First-principles data

| Compound | Space group | System | Functional | Result |
|---|---|---|---|---|
| gallium(III) sulfide (Ga2S3) | Imm2 | absolute temperature 300 K | r²SCAN | median v_g of heat-carrying phonons along the κ_max direction 2.2 km s⁻¹; median phonon scattering time for heat-carrying modes in the direction of best heat conduction 20 ps |
| AuCsSe3 | C2/c | absolute temperature 300 K | r2SCAN+rVV10 | κ-weighted median phonon group velocity for transport along the least conductive direction 0.90 km s⁻¹; median lifetime of heat-carrying phonons along the direction of lowest thermal conductivity 6.2 ps |
| TeO3 | C2/m | at 300 K | r2SCAN+rVV10 | median v_g of heat-carrying phonons along the κ_max direction 3.7 km s⁻¹; median phonon scattering time for heat-carrying modes in the direction of best heat conduction 34 ps |
| CdAl4As4S | R3m | at 600 K | r²SCAN | median v_g of heat-carrying phonons along the κ_max direction 1.9 km s⁻¹; median phonon scattering time for heat-carrying modes in the direction of best heat conduction 13 ps |